Computed values

| Crystal | Symmetry | System | Method | Result |
|---|---|---|---|---|
| BaMgZnGa | R3m | - | DFT (r2SCAN) | quadrupole coupling size (Mg) 9.14 MHz; highest NQR line (Mg) 2.74 MHz; field gradient Vzz (Zn) 3.11 ×10²¹ V/m²; field gradient's asymmetry (Zn) 0.00; quadrupole coupling size (Zn) 9.17 MHz; highest NQR line (Zn) 2.75 MHz |
| A15 W3Si | Pm-3n, No. 223 | Zn-for-Si substitution, on 1 of 8 sublattice sites | DFT (r2SCAN) | lattice constant a 4.917 Å; mean distance from the doped site to its 12 nearest neighbours 2.759 Å; change in volume per atom 0.193 % |
| NaCdP | P4/nmm | - | hybrid DFT (HSE06) | calculated least direct gap 0.92 eV |
| Bi2NbZr8 | C2/m, No. 12 | - | DFT (r2SCAN) | colour CIELAB (L*) 79; colour CIELAB (a*) 2; colour CIELAB (b*) 3; colour CIELAB (C*) 3 |
| Nb3Sb(PO4)6 | R3 | - | r2SCAN shifted to the HSE06 gap | refractive index at 589 nm (across c) 1.94; refractive index at 589 nm (along c) 1.92 |
| Mn2VNb | P4/mmm, No. 123 | - | DFT (r2SCAN) | mean interband ε2 from 800 to 2500 nm 26 |
| pentlandite-type Co9Se8 | - | - | DFT (r2SCAN) | plasma frequency 1.50 eV; rms Fermi velocity 1.67 ×10⁵ m/s; resistivity times mean free path 39.9 ×10⁻¹⁶ Ω m²; spin polarisation of current 6 % |
| Bi3SnPd12 | P4/mmm, No. 123 | - | DFT (r2SCAN) | colour CIELAB (L*) 85; colour CIELAB (a*) 1; colour CIELAB (b*) 1; colour CIELAB (C*) 1 |